Calculated properties

With PET-MAD-S 1.6 (machine-learned potential), we obtain for monoclinic Cu1 Nb4 Ru5 (C2/m) a volume of the unit cell of 306.2 Å³ and a number of atoms in the cell of 20.
Calculations on NiNbO3F (Cc) with r2SCAN+U yield a conventional cell volume (24 atoms) of 274.6 Å³.